Formula, Space group, Functional, Result
ZnHfN2, "I-42d, #122", DFT (r2SCAN), field gradient Vzz (Zn) -0.089 ×10²¹ V/m²; field gradient's asymmetry (Zn) 0.00; quadrupole coupling size (Zn) 0.263 MHz; highest NQR line (Zn) 0.079 MHz; field gradient Vzz (Hf) -7.30 ×10²¹ V/m²; field gradient's asymmetry (Hf) 0.00
Cs2LaPuO6, "Fm-3m, #225", r2SCAN+U, "electrons per atom (filled shells, Pu 6d) 1.7; band centre from the valence band top (filled shells, Pu 6d) -2.92 eV; electrons per atom (filled shells, Pu 5f) 4.7; band centre from the valence band top (filled shells, Pu 5f) -1.74 eV; electrons per atom (filled shells, O 2p) 4.7; band centre from the valence band top (filled shells, O 2p) -1.58 eV"